Simulation summary

crystal; symmetry; method; states at Fermi level with spin-orbit coupling [per eV per atom]
hexagonal AlNb4C2Sb; P-6m2; r2SCAN; 0.30
hexagonal Pb3NiTm5; P6_3/mcm; r2SCAN; 0.71
SrRhPdBi2; P21/m; r2SCAN+rVV10; 0.57
VPd2Au; P4/mmm; r2SCAN; 0.83
tetragonal Au12AgPd3; P4/mmm; r2SCAN; 0.36
tetragonal AlIrSr; P4/nmm; r2SCAN; 0.38
tetragonal NdSb; P4/mmm; r2SCAN+rVV10; 0.30
cubic AuLi2Sb; F-43m; r2SCAN; 0.05